crystal & symmetry & system & method & result \\
\hline
MgZnIn & P63/mmc & - & r2SCAN & bulk resistivity times mean free path along the axis where the product is largest 15.4 ×10⁻¹⁶ Ω m² \\
GaAl$_{2}$N$_{3}$ & Cm & (313) surface plane & r2SCAN+rVV10 & surface formation energy 2.53 J/m² \\